Simulation summary

We ran r2SCAN+rVV10 on As2TeSeI2 (Pm) and found that its electric field gradient (EFG) V_zz at tellurium nuclei is -11.5 ×10²¹ V/m², its asymmetry parameter η of the Te EFG tensor is 0.51, its electric field gradient (EFG) V_zz at selenium nuclei is -11.2 ×10²¹ V/m² and its asymmetry parameter η of the Se EFG tensor is 0.21.
When Ni4SbAs (Imma) is calculated with DFT (r2SCAN), the electric field gradient (EFG) V_zz at antimony nuclei is 17.3 ×10²¹ V/m², the asymmetry parameter η of the Sb EFG tensor is 0.49, the Sb NQCC (absolute value) is 227 MHz, the highest NQR transition frequency for Sb is 65.2 MHz, the electric field gradient (EFG) V_zz at arsenic nuclei is -9.96 ×10²¹ V/m² and the asymmetry parameter η of the As EFG tensor is 0.93.
When Y₂Au₆Ga (P3̄m1) is calculated with DFT (r2SCAN), the electric field gradient (EFG) V_zz at yttrium nuclei is -3.02 ×10²¹ V/m², the asymmetry parameter η of the Y EFG tensor is 0.00, the electric field gradient (EFG) V_zz at gallium nuclei is 0.98 ×10²¹ V/m², the asymmetry parameter η of the Ga EFG tensor is 0.00, the Ga NQCC (absolute value) is 4.07 MHz and the highest NQR transition frequency for Ga is 2.04 MHz.
When Cr₂GeC MAX phase is calculated with DFT (r2SCAN), the electric field gradient (EFG) V_zz at chromium nuclei is 0.26 ×10²¹ V/m², the asymmetry parameter η of the Cr EFG tensor is 0.00, the Cr NQCC (absolute value) is 0.928 MHz, the highest NQR transition frequency for Cr is 0.464 MHz, the electric field gradient (EFG) V_zz at germanium nuclei is -19.3 ×10²¹ V/m² and the asymmetry parameter η of the Ge EFG tensor is 0.00.
We ran r2SCAN+U on Tl4Mn3InF12 (Im-3m) and found that its electric field gradient (EFG) V_zz at thallium nuclei is -4.19 ×10²¹ V/m², its asymmetry parameter η of the Tl EFG tensor is 0.00, its electric field gradient (EFG) V_zz at manganese nuclei is -1.76 ×10²¹ V/m², its asymmetry parameter η of the Mn EFG tensor is 0.00, its Mn NQCC (absolute value) is 14.0 MHz and its highest NQR transition frequency for Mn is 4.21 MHz.
We ran DFT (r2SCAN) on TaMoPt₆ (Pmm2) and found that its electric field gradient (EFG) V_zz at tantalum nuclei is 8.73 ×10²¹ V/m², its asymmetry parameter η of the Ta EFG tensor is 0.05, its Ta NQCC (absolute value) is 669 MHz, its highest NQR transition frequency for Ta is 143 MHz, its electric field gradient (EFG) V_zz at molybdenum nuclei is -2.32 ×10²¹ V/m² and its asymmetry parameter η of the Mo EFG tensor is 0.73.
When Mg₅Tl₂ (Ibam) is calculated with DFT (r2SCAN), the electric field gradient (EFG) V_zz at thallium nuclei is -5.87 ×10²¹ V/m² and the asymmetry parameter η of the Tl EFG tensor is 0.27.
We ran r2SCAN+rVV10 on Ba₃EuBr₈ (I4/mmm) and found that its electric field gradient (EFG) V_zz at europium nuclei is 0.022 ×10²¹ V/m², its asymmetry parameter η of the Eu EFG tensor is 0.00, its Eu NQCC (absolute value) is 0.488 MHz, its highest NQR transition frequency for Eu is 0.146 MHz, its electric field gradient (EFG) V_zz at bromine nuclei is 2.33 ×10²¹ V/m² and its asymmetry parameter η of the Br EFG tensor is 0.14.
We ran DFT (r2SCAN) on Y7Co4InGe12 (P4/m) and found that its electric field gradient (EFG) V_zz at cobalt nuclei is 3.40 ×10²¹ V/m², its asymmetry parameter η of the Co EFG tensor is 0.41, its Co NQCC (absolute value) is 34.6 MHz, its highest NQR transition frequency for Co is 7.28 MHz, its electric field gradient (EFG) V_zz at indium nuclei is -11.0 ×10²¹ V/m² and its asymmetry parameter η of the In EFG tensor is 0.00.
We ran DFT (r2SCAN) on Rb2GeTe3O12 (R-3m) and found that its electric field gradient (EFG) V_zz at rubidium nuclei is 0.88 ×10²¹ V/m², its asymmetry parameter η of the Rb EFG tensor is 0.00, its Rb NQCC (absolute value) is 2.83 MHz, its highest NQR transition frequency for Rb is 1.42 MHz, its electric field gradient (EFG) V_zz at germanium nuclei is -0.88 ×10²¹ V/m² and its asymmetry parameter η of the Ge EFG tensor is 0.00.
We ran DFT (r2SCAN) on δ′-Ti₂N and found that its electric field gradient (EFG) V_zz at titanium nuclei is 6.26 ×10²¹ V/m², its asymmetry parameter η of the Ti EFG tensor is 0.78, its Ti NQCC (absolute value) is 37.4 MHz, its highest NQR transition frequency for Ti is 7.49 MHz, its electric field gradient (EFG) V_zz at nitrogen nuclei is 0.14 ×10²¹ V/m² and its asymmetry parameter η of the N EFG tensor is 0.00.
We ran DFT (r2SCAN) on Ca₄ScSn₃ (I4/mcm) and found that its electric field gradient (EFG) V_zz at calcium nuclei is -1.01 ×10²¹ V/m², its asymmetry parameter η of the Ca EFG tensor is 0.76, its Ca NQCC (absolute value) is 0.992 MHz, its highest NQR transition frequency for Ca is 0.199 MHz, its electric field gradient (EFG) V_zz at scandium nuclei is -0.68 ×10²¹ V/m² and its asymmetry parameter η of the Sc EFG tensor is 0.00.
We ran r2SCAN+U+rVV10 on Mg₃CoCl₈ (R3̄m) and found that its electric field gradient (EFG) V_zz at magnesium nuclei is 0.27 ×10²¹ V/m², its asymmetry parameter η of the Mg EFG tensor is 0.13, its Mg NQCC (absolute value) is 1.29 MHz, its highest NQR transition frequency for Mg is 0.385 MHz, its electric field gradient (EFG) V_zz at cobalt nuclei is 8.65 ×10²¹ V/m² and its asymmetry parameter η of the Co EFG tensor is 0.00.
When V₆CrSi (Amm2) is calculated with DFT (r2SCAN), the electric field gradient (EFG) V_zz at chromium nuclei is -2.82 ×10²¹ V/m², the asymmetry parameter η of the Cr EFG tensor is 0.13, the Cr NQCC (absolute value) is 10.2 MHz, the highest NQR transition frequency for Cr is 5.13 MHz, the electric field gradient (EFG) V_zz at silicon nuclei is -0.71 ×10²¹ V/m² and the asymmetry parameter η of the Si EFG tensor is 0.48.
We ran DFT (r2SCAN) on Y₂Zn₃Si (Pmm2) and found that its electric field gradient (EFG) V_zz at silicon nuclei is -1.48 ×10²¹ V/m² and its asymmetry parameter η of the Si EFG tensor is 0.16.
We ran r2SCAN+rVV10 on C₄H₁₀N₂O (P2₁/c) and found that its electric field gradient (EFG) V_zz at oxygen nuclei is -12.0 ×10²¹ V/m², its asymmetry parameter η of the O EFG tensor is 0.98, its O NQCC (absolute value) is 7.44 MHz and its highest NQR transition frequency for O is 1.98 MHz.
When Pr₂SiO₄Te (P2₁/c) is calculated with DFT (r2SCAN), the electric field gradient (EFG) V_zz at silicon nuclei is -1.70 ×10²¹ V/m², the asymmetry parameter η of the Si EFG tensor is 0.50, the electric field gradient (EFG) V_zz at tellurium nuclei is 5.66 ×10²¹ V/m² and the asymmetry parameter η of the Te EFG tensor is 0.59.
When SrIrPdGaSn (P4/nmm) is calculated with DFT (r2SCAN), the electric field gradient (EFG) V_zz at tin nuclei is -5.25 ×10²¹ V/m² and the asymmetry parameter η of the Sn EFG tensor is 0.00.
When Ti₁₁Ni₄Ga₉ (Cmmm) is calculated with DFT (r2SCAN), the electric field gradient (EFG) V_zz at nickel nuclei is 2.39 ×10²¹ V/m², the asymmetry parameter η of the Ni EFG tensor is 0.88, the Ni NQCC (absolute value) is 9.38 MHz and the highest NQR transition frequency for Ni is 5.26 MHz.
When CaNi₃B₂ (P6₄22) is calculated with DFT (r2SCAN), the electric field gradient (EFG) V_zz at calcium nuclei is 7.09 ×10²¹ V/m², the asymmetry parameter η of the Ca EFG tensor is 0.03, the Ca NQCC (absolute value) is 7.00 MHz, the highest NQR transition frequency for Ca is 1.50 MHz, the electric field gradient (EFG) V_zz at boron nuclei is -0.59 ×10²¹ V/m² and the asymmetry parameter η of the B EFG tensor is 0.27.
We ran r2SCAN+U on ZnNiF₄ (Cmmm) and found that its electric field gradient (EFG) V_zz at zinc nuclei is 1.65 ×10²¹ V/m², its asymmetry parameter η of the Zn EFG tensor is 0.29, its Zn NQCC (absolute value) is 4.87 MHz, its highest NQR transition frequency for Zn is 1.44 MHz, its electric field gradient (EFG) V_zz at nickel nuclei is -1.18 ×10²¹ V/m² and its asymmetry parameter η of the Ni EFG tensor is 0.29.
We ran DFT (r2SCAN) on ordered Hf₀.₅Ti₀.₅Ag₂ (P4/mmm) and found that its electric field gradient (EFG) V_zz at hafnium nuclei is 10.6 ×10²¹ V/m², its asymmetry parameter η of the Hf EFG tensor is 0.00, its Hf NQCC (absolute value) is 862 MHz, its highest NQR transition frequency for Hf is 185 MHz, its electric field gradient (EFG) V_zz at titanium nuclei is 2.57 ×10²¹ V/m² and its asymmetry parameter η of the Ti EFG tensor is 0.00.
When Na₂AgAlAs₂ (Ibam) is calculated with DFT (r2SCAN), the electric field gradient (EFG) V_zz at aluminum nuclei is -0.69 ×10²¹ V/m², the asymmetry parameter η of the Al EFG tensor is 0.75, the Al NQCC (absolute value) is 2.44 MHz, the highest NQR transition frequency for Al is 0.672 MHz, the electric field gradient (EFG) V_zz at arsenic nuclei is -2.93 ×10²¹ V/m² and the asymmetry parameter η of the As EFG tensor is 0.22.
When Hf3ZrPt2 (P4mm) is calculated with DFT (r2SCAN), the electric field gradient (EFG) V_zz at zirconium nuclei is 3.78 ×10²¹ V/m², the asymmetry parameter η of the Zr EFG tensor is 0.00, the Zr NQCC (absolute value) is 16.1 MHz and the highest NQR transition frequency for Zr is 4.83 MHz.
When ZrPd₁₂Al₃ (P4/mmm) is calculated with DFT (r2SCAN), the electric field gradient (EFG) V_zz at zirconium nuclei is -0.12 ×10²¹ V/m², the asymmetry parameter η of the Zr EFG tensor is 0.00, the Zr NQCC (absolute value) is 0.492 MHz and the highest NQR transition frequency for Zr is 0.147 MHz.
We ran r2SCAN+U on CsFe(HPO4)F2 (C2221) and found that its electric field gradient (EFG) V_zz at phosphorus nuclei is 1.76 ×10²¹ V/m² and its asymmetry parameter η of the P EFG tensor is 0.32.
When Mn₄NiPt₅ (Pmmm) is calculated with DFT (r2SCAN), the electric field gradient (EFG) V_zz at nickel nuclei is 7.78 ×10²¹ V/m², the asymmetry parameter η of the Ni EFG tensor is 0.86, the Ni NQCC (absolute value) is 30.5 MHz and the highest NQR transition frequency for Ni is 17.0 MHz.
When Hf₃NbAl₂ (P3̄m1) is calculated with DFT (r2SCAN), the electric field gradient (EFG) V_zz at niobium nuclei is 4.21 ×10²¹ V/m², the asymmetry parameter η of the Nb EFG tensor is 0.00, the Nb NQCC (absolute value) is 32.6 MHz, the highest NQR transition frequency for Nb is 5.43 MHz, the electric field gradient (EFG) V_zz at aluminum nuclei is 0.53 ×10²¹ V/m² and the asymmetry parameter η of the Al EFG tensor is 0.00.
We ran r2SCAN+rVV10 on Rb₅CuP₂ (R3̄m) and found that its electric field gradient (EFG) V_zz at copper nuclei is -10.8 ×10²¹ V/m², its asymmetry parameter η of the Cu EFG tensor is 0.00, its Cu NQCC (absolute value) is 57.5 MHz, its highest NQR transition frequency for Cu is 28.8 MHz, its electric field gradient (EFG) V_zz at phosphorus nuclei is -0.69 ×10²¹ V/m² and its asymmetry parameter η of the P EFG tensor is 0.00.
We ran DFT (r2SCAN) on Ca2Mg12Ga7 (P-3) and found that its electric field gradient (EFG) V_zz at calcium nuclei is -0.75 ×10²¹ V/m², its asymmetry parameter η of the Ca EFG tensor is 0.00, its Ca NQCC (absolute value) is 0.743 MHz and its highest NQR transition frequency for Ca is 0.159 MHz.
When MgHfSe3 (Cmc21) is calculated with r2SCAN+rVV10, the electric field gradient (EFG) V_zz at magnesium nuclei is 0.58 ×10²¹ V/m², the asymmetry parameter η of the Mg EFG tensor is 0.27, the Mg NQCC (absolute value) is 2.78 MHz, the highest NQR transition frequency for Mg is 0.823 MHz, the electric field gradient (EFG) V_zz at hafnium nuclei is 5.87 ×10²¹ V/m² and the asymmetry parameter η of the Hf EFG tensor is 0.07.
When CuMn₃Cr₈Se₁₆ (R3m) is calculated with DFT (r2SCAN), the electric field gradient (EFG) V_zz at copper nuclei is 0.71 ×10²¹ V/m², the asymmetry parameter η of the Cu EFG tensor is 0.00, the Cu NQCC (absolute value) is 3.78 MHz and the highest NQR transition frequency for Cu is 1.89 MHz.